Computed values

With r²SCAN, we obtain for Hg₃KRb₂F₁₂ (#12) a volume of 18.8 Å³/atom.
With r²SCAN, we obtain for Ni₂CaSi (#59) an elastic constant (C11) of 215 GPa, an elastic constant (C12) of 57.0 GPa, an elastic constant (C13) of 37.2 GPa, an elastic constant (C22) of 124 GPa, an elastic constant (C23) of 51.6 GPa and an elastic constant (C33) of 122 GPa.
Calculations on Pd₃Y₂Zn (#123) ((001)-plane biaxial strain: -2%) with WC (remark: doubtful: the k-mesh, or the interpolation on it, may be too coarse) yield a density of states within about 0.2 eV of the Fermi level of 0.535 states/eV per atom.
Calculations on IrPTe (#198) with r2SCAN with spin–orbit coupling (remark: The undoped crystal's own electrons and holes change the coefficient by 10 μV/K or more up to 10¹⁸ per cm³ at 900 K, and the second set's often at heavier doping and lower temperature too. Those values hang on the gap, and on giving electrons and holes the same relaxation time. r2SCAN usually makes a gap too narrow. HSE06 gives these bands a gap of 1.45 eV) yield a undoped conductivity over relaxation time (600 K) of 0.00034 ×10¹⁸ per Ω m s and a undoped conductivity over relaxation time (900 K) of 0.017 ×10¹⁸ per Ω m s.
Calculations on Lu₂CaO₄ (#227) with r²SCAN yield a static dielectric constant of 12.9.
With r2SCAN+rVV10 with HSE06 band edges, we obtain for the interface between Ni(001) and rock salt-type MgO(001) an electron barrier of 3.33 eV.
With r²SCAN, we obtain for Pt₄Ca₂Ge₃ (#64) a plasma frequency of 4.02 eV, a rms Fermi velocity of 4.95 ×10⁵ m/s, a resistivity times mean free path of 16.4 ×10⁻¹⁶ Ω m², a lowest plasma frequency of 3.97 eV, a highest plasma frequency of 4.05 eV and a resistivity times mean free path along best axis of 15.9 ×10⁻¹⁶ Ω m².
Calculations on PuBaO₂N (#123) with r²SCAN yield an electron density of states mass of 9.3 m_e, an effective density of conduction states at 300 K of 7.2e+20 per cm³, a distance to the next conduction band of its spin of 0.19 eV, a distance to the conduction bottom of the other spin of 0.12 eV, a hole mass of 2.4 m_e and a hole density of states mass of 1.9 m_e.
With HSE06, we obtain for a Si-on-Al substitution in ordered In₀.₇₅Al₀.₂₅P (#215) a transition level above valence band (+1/0) of 1.99 eV and a transition level below conduction band (+1/0) of 0.02 eV.
With r2SCAN+U, we obtain for FeMnSiO₄ (#62) an isochoric specific heat at 298 K of 0.622 J/(g K).
Calculations on CoFe₃ (#51) with r²SCAN yield a shear modulus of 100 GPa, a Young's modulus of 257 GPa, a Poisson ratio of 0.28, a density of 8.20 g/cm³, a hydrostatic bulk modulus of 197 GPa and a universal anisotropy index of 0.49.
With spin-polarised G0W0 from r2SCAN (with PBEsol+U's spin-orbit coupling added), we obtain for Mo₂MgO₄ (#227) (start: r²SCAN) a band gap by G0W0 from r2SCAN with spin-orbit coupling of 2.29 eV, a splitting of the conduction edge between the spins by G0W0 from r2SCAN with spin-orbit coupling of 0.00 eV and a margin from the conduction edge up to the lowest empty d level by G0W0 from r2SCAN with spin-orbit coupling of 0.00 eV.
Calculations on In₂SrH₂ (#164) with HSEsol yield a density of states within about 0.2 eV of the Fermi level of 0.035 states/eV per atom, a shear modulus (Hill average) of 31.86 GPa, a Young's modulus (Hill average) of 76.12 GPa, an elastic constant C11 of 109.5 GPa, an elastic constant C12 of 36.67 GPa and an elastic constant C13 of 16.11 GPa.
Calculations on ordered Hf₀.₅Ti₀.₅N (#141) with r²SCAN yield a reflectance (450 nm) of 32 %, a reflectance (550 nm) of 71 %, a reflectance (633 nm) of 88 % and a reflectance (650 nm) of 89 %.
Calculations on Zr6Os7Ga16 (Fm-3m) with r²SCAN yield a reflectance (450 nm) of 41 %, a reflectance (550 nm) of 56 %, a reflectance (633 nm) of 59 % and a reflectance (650 nm) of 59 %.
Calculations on SrV2(P2O7)2 (P-1) with r2SCAN+U yield a calculated band gap of 1.57 eV.